Simulation summary

Calculations on Mg<sub>2</sub>Co<sub>2</sub>In [Immm, no. 71] with r2SCAN yield an average volume per atom of 16.9 Å³ per atom. With r2SCAN, we obtain for AlHfO<sub>x</sub> glass (Al:Hf = 73:27) (remark: a learned potential made the glass) a static relative permittivity of 11.0. With PET-OMAD-S (machine-learned potential), we obtain for V<sub>3</sub>C<sub>2</sub>N [C2/m, no. 12] a maximum zone-centre phonon frequency ω<sub>max</sub> of the modelled cell of 721.1 cm⁻¹. With SCAN+rVV10, we obtain for Te<sub>4</sub>As<sub>3</sub>PSe<sub>2</sub> [Cm, no. 8] an average volume per atom of 26.1 Å³ per atom. Calculations on an Y<sub>3</sub>Cu<sub>4</sub>Si<sub>4</sub>(121) slab [Immm, no. 71] (top layer Cu, then Si) with r2SCAN yield a Δz of surface Cu (positive away from the slab center) of -0.28 Å. With r2SCAN+U, we obtain for La<sub>2</sub>MgMoO<sub>6</sub> [P-1, no. 2] an E<sub>hull</sub> of 0.0 meV/atom and a D<sub>calc</sub> of 6.47 g/cc. With r2SCAN, we obtain for MgTiCoRh [F-43m, no. 216] a ħω_p of 3.21 eV, an RMS Fermi velocity of 3.95 ×10⁵ m/s and a resistivity–mean free path product (ρλ) of 20.6 ×10⁻¹⁶ Ω m². With r2SCAN, we obtain for BaYB<sub>12</sub> [Fm-3m, no. 225] a ħω_p of 4.04 eV, an RMS Fermi velocity of 9.42 ×10⁵ m/s and a resistivity–mean free path product (ρλ) of 28.7 ×10⁻¹⁶ Ω m². Calculations on F<sub>i</sub> in SbOF<sub>3</sub> [P-1, no. 2] with r2SCAN+rVV10 with HSE06 band edges yield a zero-phonon line (ZPL) for electron capture at q = 0 of 2.88 eV and a Franck–Condon shift for electron capture at charge 0 of 2.56 eV. With r2SCAN+rVV10, we obtain for PdSbTe<sub>3</sub> [C2/m, no. 12] an exfoliation energy without layer relaxation of 49.8 meV/Å^2, a center-to-center distance between adjacent layers in the bulk of 5.76 Å and a d<sub>min</sub> (interlayer, atom to atom) of 3.38 Å. Calculations on MgTiPdIn [P4mm, no. 99] with r2SCAN yield a D(E<sub>F</sub>) of 0.58 per eV per atom. Calculations on Si on Sb's site in Sr2YSbO6 [P21/c] with r2SCAN with HSE06 band edges (remark: further charges may be stable) yield a zero-phonon line (ZPL) for electron capture at q = 0 of 4.12 eV, a Franck–Condon shift for electron capture at charge 0 of 1.29 eV, an average phonon energy ⟨ħω⟩ for electron trapping at a defect of charge 0 of 62 meV, a Huang–Rhys factor (lower bound) for electron capture in the 0 charge state of 20.7, a classical energy barrier to non-radiative electron capture by the defect in charge state 0 of 1.57 eV and an emission peak energy for radiative electron capture in charge state 0 of 2.84 eV. With r2SCAN+rVV10, we obtain for Sr<sub>2</sub>Ca<sub>3</sub>Sb<sub>4</sub> [P2<sub>1</sub>/c, no. 14] a stiffness matrix element C<sub>46</sub> of 4.1 GPa. Calculations on Ba<sub>3</sub>Ir<sub>5</sub>O<sub>15</sub> [P4/mbm, no. 127] with r2SCAN yield a magnetic moment of 0.00 μ_B/atom. Calculations on La3NiPt2In3 [P-62m] with PBEsol + SOC yield a ρ(300 K) of 76.0 μΩ-cm. With r2SCAN+U, we obtain for FeInGaF<sub>6</sub> [C2, no. 5] a D<sub>calc</sub> of 4.02 g/cc.